DFT results

[DFT-PBE] As4 Ca3 Ni4 [I-43m]: unit cell volume (Z = 2) = 399.5 Å³
[DFT-PBEsol] Ca1 O6 V2 [C2/m]: unit-cell volume (18 atoms) = 269.1 Å³, volume per atom = 14.95 Å³
[DFT-r2SCAN] BaPrMn2O5 [P4/mmm]: unit cell volume = 121.3 Å³, number of atoms in the cell = 9
[rev-vdW-DF2] Nb2 W1 [I4/mmm]: volume of the unit cell (Z = 2) = 103.3 Å³
[DFT-r2SCAN] Bi1 Na2 Rb1 [Fm-3m]: unit cell volume (Z = 4) = 514.1 Å³
[DFT-PBE] Ga1 In1 O3 [I4/mcm]: unit-cell volume (20 atoms) = 226.5 Å³
[r²SCAN+D3(BJ)] Ne [Fm-3m] (remark: doubtful: two programs disagree under rVV10): unit cell volume = 69.10 Å³, number of atoms in the cell = 4
[PBE+D3(BJ)] Hf1 S2 [P6_3/mmc]: unit cell volume (6 atoms) = 129.1 Å³
[DFT-r2SCAN] As1 Cd1 P1 Si1 [Cc]: cell volume = 360.8 Å³, number of formula units Z = 4, volume per atom = 22.55 Å³
[rev-vdW-DF2] Au1 Ge1 Zn1 [F-43m]: volume of the unit cell (12 atoms) = 233.1 Å³
[DFT-PBEsol] Co2 Cu4 Ni1 [P1]: unit cell volume (Z = 1) = 76.44 Å³
[DFT-r2SCAN] Cu1 O2 Sr1 [Cmmm]: unit cell volume = 105.2 Å³, number of formula units Z = 2